Simulation summary

When Hg3AsSe4I (P63mc) is calculated with HSE06+D3, the volume of the unit cell (Z = 2) is 494.5 Å³.